DFT results

[r²SCAN] La6Cu5Ga in Cmmm: worst-axis ρ0λ = 18.2 ×10⁻¹⁶ Ω m²